Simulation summary

cesium yttrium plutonium telluride (Cs3Y2PuTe6) (C2/m, #12) by r2SCAN+rVV10 -> volume 39.5 Å³/atom
Nb-V-Ni-Rh compound NbVNiRh (Pmmm, #47) by r²SCAN (remark: The state that began with all its spins parallel has lost its moments, and lies 23 meV per spin above this order in r2SCAN, which is far less than parallel spins do in the model. So its spins don't follow the model, and none of these values can be relied on) -> Curie Weiss temperature -185 K
Pd-In-Ga compound PdInGa5 (P4/mmm, #123) by r²SCAN -> formation energy -0.05 eV/atom
Co2RuInC (P4/mmm) by r²SCAN -> net magnetic moment 0.00 μB/atom
Pt-Pd-Sn compound PtPdSn4 (P4/mmm, #123) by HISS -> lowest optical phonon at the zone centre (negative if imaginary) 67.24 cm⁻¹
C6H8BKN4 (Cmc21, #36) by r²SCAN -> refractive indices for light polarised (along a) 1.634, refractive indices for light polarised (along b) 1.602, refractive indices for light polarised (along c) 1.575
scandium gallium aluminum nitride (ScGaAl2N4) (P3m1, #156), -1.5% [0001] uniaxial strain by r²SCAN -> volume 11.6 Å³/atom
barium copper iridium oxide (BaCuIrO5) (C2/c, #15) by r2SCAN+U -> calculated least direct gap 0.12 eV, calculated band gap with spin-orbit coupling 0.00 eV
monoclinic Li2ZrO3 (C2/c), holes by r2SCAN+SOC -> highest power factor over relaxation time (300 K) 22 ×10¹⁰ W/(m K² s), highest power factor over relaxation time (600 K) 43 ×10¹⁰ W/(m K² s), highest power factor over relaxation time (900 K) 49 ×10¹⁰ W/(m K² s)
CdO2Sr2Te2Zn (Cm, #8) by GGA-PBEsol -> lowest optical phonon at the zone centre (negative if imaginary) 30.32 cm⁻¹, mean electronic relative permittivity 6.089, long-wavelength refractive index (mean over directions) 2.467
WCrSi4C6 (P3m1) by GGA-PBEsol -> volume 10.9 Å³/atom
strontium lanthanum antimonide (Sr3La2Sb4) (P41212, #92) by HSE -> volume 34.9 Å³/atom
samarium copper tungsten oxide (SmCuW2O8) (P-1, #2) by r²SCAN -> elastic constant (C11) 230 GPa, elastic constant (C12) 95.5 GPa, elastic constant (C13) 87.6 GPa, elastic constant (C22) 171 GPa, elastic constant (C23) 50.8 GPa, elastic constant (C33) 136 GPa
Sr-Ca-Bi compound Sr2CaBi2 (Cmc21, #36) by SevenNet-0 (machine-learned potential) -> lowest optical phonon at the zone centre (negative if imaginary) 35.23 cm⁻¹
hafnium tin nitride (Hf3SnN) (Cmcm, #63) by r²SCAN -> volume 17.6 Å³/atom
Ca2NiCoN2 (Pmmm) by r²SCAN -> field gradient Vzz (Ca) -2.68 ×10²¹ V/m², field gradient's asymmetry (Ca) 0.23, quadrupole coupling size (Ca) 2.65 MHz, highest NQR line (Ca) 0.564 MHz, field gradient Vzz (Ni) -2.46 ×10²¹ V/m², field gradient's asymmetry (Ni) 0.00
chromium titanium sulfide (Cr2TiS4) (C2/m, #12) by r2SCAN+SOC -> orbital moments (spins along b, Ti) -0.013 μB
C10H24CuN4O14 (P-1, #2) by HSE -> calculated least direct gap 4.54 eV
beryllium cadmium telluride (BeCd2Te3) (P3m1, #156) by GGA-PBEsol -> lowest optical phonon at the zone centre (negative if imaginary) 20.69 cm⁻¹
Sc-Mg-Ni compound Sc6MgNi2 (Immm, #71) by r²SCAN -> bulk modulus 68 GPa
indium antimony telluride (In3SbTe2) (C2/m, #12), Se-for-Te substitution, 1-in-10 replacement by SOGGA11 (remark: doubtful: it includes the strain energy of another functional's geometry) -> substitution energy 0.04 eV
barium platinum hydride (Ba2PtH6) (Cmce, #64), mobile electrons by HSE06+SOC -> highest power factor over relaxation time (300 K) 16 ×10¹⁰ W/(m K² s), highest power factor over relaxation time (600 K) 50 ×10¹⁰ W/(m K² s), highest power factor over relaxation time (900 K) 83 ×10¹⁰ W/(m K² s)
strontium lanthanum bismuth oxide (Sr2LaBiO6) (R-3, #148) by r²SCAN -> calculated band gap 2.83 eV
CaF2(110) on Rh(110) by r2SCAN+rVV10 (remark: an idealized interface; this method failed its lab check) -> inverse interface capacitance with frozen ions 1.1 m²/F, added equivalent oxide thickness with frozen ions 0.4 Å